| Formula | Space group | Functional | Result |
|---|---|---|---|
| Sn2Co4VTi | P4/mmm | MACE-MPA-0 (machine-learned potential) | cell volume 109.5 Å³; number of atoms in the cell 8 |
| Y5PTe5 | C2/m | r²SCAN+rVV10 | cell volume 657.6 Å³; number of formula units Z 2; volume per atom 29.89 Å³ |
| In5Ag3 | Cm | r2SCAN | cell volume 357.3 Å³; number of formula units Z 2 |
| Gd2S3-type yttrium oxide | Pnma | SevenNet-0+D3(BJ) (machine-learned potential) | cell volume 256.0 Å³; number of atoms in the cell 20 |